Calculated properties

formula & symmetry & method & absorption of a small sphere in water (400 to 700 nm) [μm²/μm³] & absorption of a small sphere in water (700 to 1350 nm) [μm²/μm³] \\
\hline
Pt$_{4}$Au$_{5}$ intermetallic & No. 139 & r²SCAN & 18 & 3.9 \\
Ba$_{6}$Pd$_{2}$HBr$_{3}$ & No. 12 & r2SCAN+rVV10 & 22 & 18 \\
CaPd$_{6}$Bi$_{6}$ intermetallic & No. 71 & r²SCAN & 17 & 4.5 \\
Ba$_{3}$SrTe$_{2}$O$_{9}$ & No. 164 & r²SCAN & 8.2 & 12 \\
ordered InSb$_{0.75}$P$_{0.25}$ & No. 25 & r2SCAN+rVV10 & 7.9 & 1.3 \\
Na3Tl2NbSe6 & C2/m & r2SCAN+rVV10 & 19 & 12 \\
LiSn & P2/m & r²SCAN & 13 & 3.4 \\
HfGe$_{2}$ (hafnium germanide) & No. 70 & r²SCAN & 11 & 5.0 \\
CaYAg$_{6}$ intermetallic & No. 200 & r²SCAN & 19 & 4.8 \\
NiPt$_{2}$Se$_{6}$ (nickel platinum selenide) & No. 12 & r2SCAN+rVV10 & 13 & 3.6 \\
PdCuAl$_{2}$ intermetallic & No. 123 & r²SCAN & 15 & 5.4 \\
BaNiCuGe$_{2}$ (barium nickel copper germanide) & No. 119 & r²SCAN & 25 & 6.7 \\
Pd$_{2}$PtCu$_{5}$ intermetallic & No. 139 & r²SCAN & 19 & 4.1 \\
Y2Pt3AgSi4 & P-4m2 & r²SCAN & 20 & 7.3 \\
LaY2Rh3 & P-3m1 & r²SCAN & 19 & 6.7 \\
TiPt8Zn2 & C2/m & r²SCAN & 10 & 3.4 \\